{"formula": "BaAuC6", "sg": "Pmm2", "xc": "r2SCAN+rVV10", "unit cell volume [Å³]": 448.3, "number of formula units Z": 4}
{"formula": "Tl3PaU2Te6", "sg": "C2/m", "xc": "r2SCAN+rVV10", "unit cell volume (Z = 2) [Å³]": 833.8}